Calculated properties

| Formula | Symmetry | Functional | ρλ figure of merit along the worst transport axis [×10⁻¹⁶ Ω m²] |
|---|---|---|---|
| hexagonal HfRuGa | P$\bar{6}$2m | r²SCAN | 52.0 |